Q: What does DFT (r2SCAN) give for tetragonal YRh₄Ge₆ in I4̄2m, no. 121 (remark: metallic, and in good metals electrons carry most of the heat)?
A: The electronic thermal conductivity LσT at room temperature (Wiedemann–Franz) is 11 W m⁻¹ K⁻¹, the ratio of bulk to shear moduli (K/G) is 2.32, the longitudinal sound velocity vL is 5.35 km s⁻¹, the transverse speed of sound is 2.80 km s⁻¹, the mean sound speed is 3.13 km s⁻¹, the characteristic Debye temperature Θ is 359 K and the lower limit of lattice thermal conductivity is 0.91 W m⁻¹ K⁻¹.

Q: What does DFT (r2SCAN) give for tetragonal Ca₂RuRhGe₂ in P4̄m2, no. 115 (remark: metallic, and in good metals electrons carry most of the heat)?
A: The Wiedemann–Franz estimate of the electron thermal conductivity in PBEsol at room temperature is 17 W m⁻¹ K⁻¹, the ratio of bulk to shear moduli (K/G) is 1.60, the longitudinal sound velocity vL is 4.91 km s⁻¹, the transverse speed of sound is 2.87 km s⁻¹, the mean sound speed is 3.18 km s⁻¹, the characteristic Debye temperature Θ is 347 K and the lower limit of lattice thermal conductivity is 0.80 W m⁻¹ K⁻¹.

Task: estimate the DFT (r2SCAN) result for Ca2Ir3Al9 in Cmcm (remark: metallic, and in good metals electrons carry most of the heat).
Answer: electronic thermal conductivity LσT at room temperature (Wiedemann–Franz) 21 W m⁻¹ K⁻¹, ratio of bulk to shear moduli (K/G) 1.69, longitudinal sound velocity vL 5.83 km s⁻¹, transverse speed of sound 3.35 km s⁻¹, mean sound speed 3.72 km s⁻¹, characteristic Debye temperature Θ 433 K and lower limit of lattice thermal conductivity 1.1 W m⁻¹ K⁻¹

Task: estimate the DFT (r2SCAN) result for hexagonal Ti₂AlO in P6₃/mmc, no. 194 (remark: metallic, and in good metals electrons carry most of the heat).
Answer: electronic thermal conductivity LσT at room temperature (Wiedemann–Franz) 13 W m⁻¹ K⁻¹, ratio of bulk to shear moduli (K/G) 1.55, longitudinal sound velocity vL 8.33 km s⁻¹, transverse speed of sound 4.91 km s⁻¹, mean sound speed 5.44 km s⁻¹, characteristic Debye temperature Θ 692 K and lower limit of lattice thermal conductivity 1.8 W m⁻¹ K⁻¹

Task: estimate the r2SCAN+rVV10 result for rhombohedral In₃Te₄ in R3̄m, no. 166 (remark: metallic, and in good metals electrons carry most of the heat).
Answer: Wiedemann-Franz electronic thermal conductivity κel at room temperature in PBEsol with spin-orbit coupling 14 W m⁻¹ K⁻¹, ratio of bulk to shear moduli (K/G) 2.03, longitudinal sound velocity vL 2.93 km s⁻¹, transverse speed of sound 1.60 km s⁻¹, mean sound speed 1.78 km s⁻¹, characteristic Debye temperature Θ 169 K and lower limit of lattice thermal conductivity 0.35 W m⁻¹ K⁻¹

Task: estimate the DFT (r2SCAN) result for tetragonal RhPd₄Zn₅ in P4/mmm, no. 123 (remark: metallic, and in good metals electrons carry most of the heat).
Answer: electronic thermal conductivity LσT at room temperature (Wiedemann–Franz) 110 W m⁻¹ K⁻¹, ratio of bulk to shear moduli (K/G) 4.42, longitudinal sound velocity vL 4.60 km s⁻¹, transverse speed of sound 1.92 km s⁻¹, mean sound speed 2.17 km s⁻¹, characteristic Debye temperature Θ 269 K and lower limit of lattice thermal conductivity 0.82 W m⁻¹ K⁻¹

Task: estimate the DFT (r2SCAN) result for hexagonal Zr₅ZnSb₃ in P6₃/mcm, no. 193 (remark: metallic, and in good metals electrons carry most of the heat).
Answer: electronic thermal conductivity LσT at room temperature (Wiedemann–Franz) 15 W m⁻¹ K⁻¹, ratio of bulk to shear moduli (K/G) 1.62, longitudinal sound velocity vL 5.34 km s⁻¹, transverse speed of sound 3.10 km s⁻¹, mean sound speed 3.44 km s⁻¹, characteristic Debye temperature Θ 372 K and lower limit of lattice thermal conductivity 0.84 W m⁻¹ K⁻¹

Q: What does DFT (r2SCAN) give for trigonal MgAu₂ZnAl in P3m1, no. 156 (remark: metallic, and in good metals electrons carry most of the heat)?
A: The electronic thermal conductivity LσT at room temperature (Wiedemann–Franz) is 89 W m⁻¹ K⁻¹, the ratio of bulk to shear moduli (K/G) is 2.47, the longitudinal sound velocity vL is 4.04 km s⁻¹, the transverse speed of sound is 2.07 km s⁻¹, the mean sound speed is 2.32 km s⁻¹, the characteristic Debye temperature Θ is 264 K and the lower limit of lattice thermal conductivity is 0.66 W m⁻¹ K⁻¹.

Task: estimate the DFT (r2SCAN) result for ScCu2Al in Fm-3m (remark: metallic, and in good metals electrons carry most of the heat).
Answer: electronic thermal conductivity LσT at room temperature (Wiedemann–Franz) 54 W m⁻¹ K⁻¹, ratio of bulk to shear moduli (K/G) 2.08, longitudinal sound velocity vL 5.87 km s⁻¹, transverse speed of sound 3.17 km s⁻¹, mean sound speed 3.54 km s⁻¹, characteristic Debye temperature Θ 432 K and lower limit of lattice thermal conductivity 1.1 W m⁻¹ K⁻¹

Task: estimate the DFT (r2SCAN) result for tetragonal Zr₂Al in I4/mcm, no. 140 (remark: metallic, and in good metals electrons carry most of the heat).
Answer: electronic thermal conductivity LσT at room temperature (Wiedemann–Franz) 17 W m⁻¹ K⁻¹, ratio of bulk to shear moduli (K/G) 2.20, longitudinal sound velocity vL 5.51 km s⁻¹, transverse speed of sound 2.93 km s⁻¹, mean sound speed 3.28 km s⁻¹, characteristic Debye temperature Θ 354 K and lower limit of lattice thermal conductivity 0.83 W m⁻¹ K⁻¹

Task: estimate the DFT (r2SCAN) result for rhombohedral Li₅Tl₂ in R3̄m, no. 166 (remark: metallic, and in good metals electrons carry most of the heat).
Answer: electronic thermal conductivity LσT at room temperature (Wiedemann–Franz) 37 W m⁻¹ K⁻¹, ratio of bulk to shear moduli (K/G) 1.58, longitudinal sound velocity vL 2.93 km s⁻¹, transverse speed of sound 1.71 km s⁻¹, mean sound speed 1.90 km s⁻¹, characteristic Debye temperature Θ 214 K and lower limit of lattice thermal conductivity 0.50 W m⁻¹ K⁻¹

In the lab, Hf (P63/mmc) shows a longitudinal speed of sound of 3840 m/s (polycrystal). In the lab, Hf (hcp, P63/mmc) shows a transverse speed of sound of 2000 m/s. In the lab, Hf (phase not stated) shows a Debye temperature of 240 K (8.26 K, calorimetric).
Q: What does DFT (r2SCAN) give for Hf in P6/mmm (remark: metallic, and in good metals electrons carry most of the heat)?
A: The electronic thermal conductivity LσT at room temperature (Wiedemann–Franz) is 20 W m⁻¹ K⁻¹, the ratio of bulk to shear moduli (K/G) is 1.64, the longitudinal sound velocity vL is 3.89 km s⁻¹, the transverse speed of sound is 2.26 km s⁻¹, the mean sound speed is 2.51 km s⁻¹, the characteristic Debye temperature Θ is 266 K and the lower limit of lattice thermal conductivity is 0.60 W m⁻¹ K⁻¹.

Task: estimate the DFT (r2SCAN) result for tetragonal Ta₂WSi₂ in P4/mbm, no. 127 (remark: metallic, and in good metals electrons carry most of the heat).
Answer: electronic thermal conductivity LσT at room temperature (Wiedemann–Franz) 18 W m⁻¹ K⁻¹, ratio of bulk to shear moduli (K/G) 1.75, longitudinal sound velocity vL 5.67 km s⁻¹, transverse speed of sound 3.23 km s⁻¹, mean sound speed 3.59 km s⁻¹, characteristic Debye temperature Θ 431 K and lower limit of lattice thermal conductivity 1.1 W m⁻¹ K⁻¹

Q: What does DFT (r2SCAN) give for Sc2HfInC in P4/mmm (remark: metallic, and in good metals electrons carry most of the heat)?
A: The electronic thermal conductivity LσT at room temperature (Wiedemann–Franz) is 30 W m⁻¹ K⁻¹, the ratio of bulk to shear moduli (K/G) is 1.24, the longitudinal sound velocity vL is 5.91 km s⁻¹, the transverse speed of sound is 3.68 km s⁻¹, the mean sound speed is 4.06 km s⁻¹, the characteristic Debye temperature Θ is 457 K and the lower limit of lattice thermal conductivity is 1.1 W m⁻¹ K⁻¹.

Q: What does DFT (r2SCAN) give for trigonal RhCu₂ in P3̄m1, no. 164 (remark: metallic, and in good metals electrons carry most of the heat)?
A: The electronic thermal conductivity LσT at room temperature (Wiedemann–Franz) is 75 W m⁻¹ K⁻¹, the ratio of bulk to shear moduli (K/G) is 2.45, the longitudinal sound velocity vL is 5.45 km s⁻¹, the transverse speed of sound is 2.80 km s⁻¹, the mean sound speed is 3.14 km s⁻¹, the characteristic Debye temperature Θ is 404 K and the lower limit of lattice thermal conductivity is 1.1 W m⁻¹ K⁻¹.

Task: estimate the DFT (r2SCAN) result for tetragonal Mn₃Co₄As in I4/mmm, no. 139 (remark: metallic, and in good metals electrons carry most of the heat).
Answer: Wiedemann–Franz estimate of the electron thermal conductivity in PBEsol at room temperature 28 W m⁻¹ K⁻¹, ratio of bulk to shear moduli (K/G) 1.85, longitudinal sound velocity vL 6.43 km s⁻¹, transverse speed of sound 3.60 km s⁻¹, mean sound speed 4.01 km s⁻¹, characteristic Debye temperature Θ 527 K and lower limit of lattice thermal conductivity 1.5 W m⁻¹ K⁻¹

Q: What does DFT (r2SCAN) give for orthorhombic ZrAs₂ in Pnma, no. 62 (remark: metallic, and in good metals electrons carry most of the heat)?
A: The electronic thermal conductivity LσT at room temperature (Wiedemann–Franz) is 14 W m⁻¹ K⁻¹, the ratio of bulk to shear moduli (K/G) is 1.54, the longitudinal sound velocity vL is 5.61 km s⁻¹, the transverse speed of sound is 3.31 km s⁻¹, the mean sound speed is 3.67 km s⁻¹, the characteristic Debye temperature Θ is 408 K and the lower limit of lattice thermal conductivity is 0.95 W m⁻¹ K⁻¹.

Q: What does DFT (r2SCAN) give for monoclinic Pt₂Cu₃ in C2/m, no. 12 (remark: metallic, and in good metals electrons carry most of the heat)?
A: The electronic thermal conductivity LσT at room temperature (Wiedemann–Franz) is 100 W m⁻¹ K⁻¹, the ratio of bulk to shear moduli (K/G) is 3.69, the longitudinal sound velocity vL is 4.34 km s⁻¹, the transverse speed of sound is 1.94 km s⁻¹, the mean sound speed is 2.19 km s⁻¹, the characteristic Debye temperature Θ is 276 K and the lower limit of lattice thermal conductivity is 0.82 W m⁻¹ K⁻¹.

Q: What does DFT (r2SCAN) give for orthorhombic In₃GeO₆ in Cmc2₁, no. 36 (absolute temperature 300 K) (remark: metallic, and in good metals electrons carry most of the heat; the lattice part leaves out scattering by electrons, so may be too high)?
A: The electronic thermal conductivity LσT at room temperature (Wiedemann–Franz) is 23 W m⁻¹ K⁻¹, the a-axis lattice thermal conductivity is 3.3 W m⁻¹ K⁻¹, the lattice contribution to the b-axis thermal conductivity is 3.0 W m⁻¹ K⁻¹ and the lattice thermal conductivity along the c axis is 4.0 W m⁻¹ K⁻¹.

Task: estimate the DFT (r2SCAN) result for tetragonal CaAuGaAl₂ in I4mm, no. 107 (remark: metallic, and in good metals electrons carry most of the heat).
Answer: electronic thermal conductivity LσT at room temperature (Wiedemann–Franz) 65 W m⁻¹ K⁻¹, ratio of bulk to shear moduli (K/G) 1.87, longitudinal sound velocity vL 4.79 km s⁻¹, transverse speed of sound 2.67 km s⁻¹, mean sound speed 2.98 km s⁻¹, characteristic Debye temperature Θ 328 K and lower limit of lattice thermal conductivity 0.77 W m⁻¹ K⁻¹

Q: What does DFT (r2SCAN) give for tetragonal KRh₂As₂ in I4/mmm, no. 139 (remark: metallic, and in good metals electrons carry most of the heat)?
A: The electronic thermal conductivity LσT at room temperature (Wiedemann–Franz) is 31 W m⁻¹ K⁻¹, the ratio of bulk to shear moduli (K/G) is 1.65, the longitudinal sound velocity vL is 3.95 km s⁻¹, the transverse speed of sound is 2.29 km s⁻¹, the mean sound speed is 2.54 km s⁻¹, the characteristic Debye temperature Θ is 272 K and the lower limit of lattice thermal conductivity is 0.61 W m⁻¹ K⁻¹.

Q: What does DFT (r2SCAN) give for hexagonal Sc₃CuAl₃Si₂ in P6̄2m, no. 189 (remark: metallic, and in good metals electrons carry most of the heat)?
A: The electronic thermal conductivity LσT at room temperature (Wiedemann–Franz) is 25 W m⁻¹ K⁻¹, the ratio of bulk to shear moduli (K/G) is 1.45, the longitudinal sound velocity vL is 7.44 km s⁻¹, the transverse speed of sound is 4.46 km s⁻¹, the mean sound speed is 4.93 km s⁻¹, the characteristic Debye temperature Θ is 574 K and the lower limit of lattice thermal conductivity is 1.4 W m⁻¹ K⁻¹.

Task: estimate the DFT (r2SCAN) result for rhombohedral ScNbC₂ in R3̄m, no. 166 (remark: metallic, and in good metals electrons carry most of the heat).
Answer: electronic thermal conductivity LσT at room temperature (Wiedemann–Franz) 28 W m⁻¹ K⁻¹, ratio of bulk to shear moduli (K/G) 1.34, longitudinal sound velocity vL 9.06 km s⁻¹, transverse speed of sound 5.54 km s⁻¹, mean sound speed 6.12 km s⁻¹, characteristic Debye temperature Θ 801 K and lower limit of lattice thermal conductivity 2.2 W m⁻¹ K⁻¹

In the lab, Al (Fm-3m) shows a thermal conductivity of 230 W/(m K) (300 K).
Task: estimate the DFT (r2SCAN) result for face-centered cubic Al (absolute temperature 300 K) (remark: metallic, and in good metals electrons carry most of the heat; the lattice part leaves out scattering by electrons, so may be too high).
Answer: electronic thermal conductivity LσT at room temperature (Wiedemann–Franz) 340 W m⁻¹ K⁻¹, lattice thermal conductivity 21 W m⁻¹ K⁻¹, κ_lat without phonon-isotope scattering 21 W m⁻¹ K⁻¹, lattice thermal conductivity including grain-boundary scattering (100 nm grains) 17 W m⁻¹ K⁻¹, thermal diffusivity of the lattice 8.9 mm²/s, isochoric heat capacity per unit volume 2.34 MJ/(m³ K) and anharmonic phonon linewidth as a percentage of phonon frequency (weighted by heat capacity) 1.5

Q: What does DFT (r2SCAN) give for cubic SrLaMgIn in F4̄3m, no. 216 (remark: metallic, and in good metals electrons carry most of the heat)?
A: The Wiedemann–Franz estimate of the electron thermal conductivity in PBEsol at room temperature is 14 W m⁻¹ K⁻¹, the ratio of bulk to shear moduli (K/G) is 1.66, the longitudinal sound velocity vL is 3.68 km s⁻¹, the transverse speed of sound is 2.13 km s⁻¹, the mean sound speed is 2.36 km s⁻¹, the characteristic Debye temperature Θ is 220 K and the lower limit of lattice thermal conductivity is 0.43 W m⁻¹ K⁻¹.

Task: estimate the DFT (r2SCAN) result for hexagonal MgTi₄SnC₂ in P6̄m2, no. 187 (remark: metallic, and in good metals electrons carry most of the heat).
Answer: electronic thermal conductivity LσT at room temperature (Wiedemann–Franz) 41 W m⁻¹ K⁻¹, ratio of bulk to shear moduli (K/G) 1.60, longitudinal sound velocity vL 6.72 km s⁻¹, transverse speed of sound 3.92 km s⁻¹, mean sound speed 4.35 km s⁻¹, characteristic Debye temperature Θ 523 K and lower limit of lattice thermal conductivity 1.3 W m⁻¹ K⁻¹

Q: What does DFT (r2SCAN) give for tetragonal TaMoN in P4/nmm, no. 129 (absolute temperature 300 K) (remark: metallic, and in good metals electrons carry most of the heat; the lattice part leaves out scattering by electrons, so may be too high)?
A: The Wiedemann-Franz electronic thermal conductivity κel at room temperature in PBEsol with spin-orbit coupling is 63 W m⁻¹ K⁻¹, the lattice thermal conductivity is 42 W m⁻¹ K⁻¹, the κ_lat without phonon-isotope scattering is 51 W m⁻¹ K⁻¹, the lattice thermal conductivity including grain-boundary scattering (100 nm grains) is 22 W m⁻¹ K⁻¹, the thermal diffusivity of the lattice is 15 mm²/s, the isochoric heat capacity per unit volume is 2.74 MJ/(m³ K) and the anharmonic phonon linewidth as a percentage of phonon frequency (weighted by heat capacity) is 0.24.

Q: What does DFT (r2SCAN) give for tetragonal PdPt₅ in P4/mmm, no. 123 (remark: metallic, and in good metals electrons carry most of the heat)?
A: The electronic thermal conductivity LσT at room temperature (Wiedemann–Franz) is 61 W m⁻¹ K⁻¹, the ratio of bulk to shear moduli (K/G) is 4.20, the longitudinal sound velocity vL is 4.07 km s⁻¹, the transverse speed of sound is 1.73 km s⁻¹, the mean sound speed is 1.96 km s⁻¹, the characteristic Debye temperature Θ is 235 K and the lower limit of lattice thermal conductivity is 0.68 W m⁻¹ K⁻¹.

Q: What does DFT (r2SCAN) give for Zr4Zn2O in C2/m (remark: metallic, and in good metals electrons carry most of the heat)?
A: The electronic thermal conductivity LσT at room temperature (Wiedemann–Franz) is 8.7 W m⁻¹ K⁻¹, the ratio of bulk to shear moduli (K/G) is 1.83, the longitudinal sound velocity vL is 5.72 km s⁻¹, the transverse speed of sound is 3.22 km s⁻¹, the mean sound speed is 3.58 km s⁻¹, the characteristic Debye temperature Θ is 410 K and the lower limit of lattice thermal conductivity is 1.0 W m⁻¹ K⁻¹.

Task: estimate the DFT (r2SCAN) result for orthorhombic Sc₄CS₃ in Cmmm, no. 65 (remark: metallic, and in good metals electrons carry most of the heat).
Answer: electronic thermal conductivity LσT at room temperature (Wiedemann–Franz) 27 W m⁻¹ K⁻¹, ratio of bulk to shear moduli (K/G) 1.39, longitudinal sound velocity vL 7.90 km s⁻¹, transverse speed of sound 4.78 km s⁻¹, mean sound speed 5.29 km s⁻¹, characteristic Debye temperature Θ 618 K and lower limit of lattice thermal conductivity 1.5 W m⁻¹ K⁻¹

Task: estimate the DFT (r2SCAN) result for trigonal Ti₃VAl₂N₂ in P3m1, no. 156 (remark: metallic, and in good metals electrons carry most of the heat).
Answer: electronic thermal conductivity LσT at room temperature (Wiedemann–Franz) 22 W m⁻¹ K⁻¹, ratio of bulk to shear moduli (K/G) 1.24, longitudinal sound velocity vL 8.65 km s⁻¹, transverse speed of sound 5.39 km s⁻¹, mean sound speed 5.94 km s⁻¹, characteristic Debye temperature Θ 758 K and lower limit of lattice thermal conductivity 2.0 W m⁻¹ K⁻¹

Task: estimate the DFT (r2SCAN) result for tetragonal TiNi₃Zn₂ in P4/mmm, no. 123 (remark: metallic, and in good metals electrons carry most of the heat).
Answer: electronic thermal conductivity LσT at room temperature (Wiedemann–Franz) 48 W m⁻¹ K⁻¹, ratio of bulk to shear moduli (K/G) 2.77, longitudinal sound velocity vL 5.56 km s⁻¹, transverse speed of sound 2.74 km s⁻¹, mean sound speed 3.08 km s⁻¹, characteristic Debye temperature Θ 399 K and lower limit of lattice thermal conductivity 1.2 W m⁻¹ K⁻¹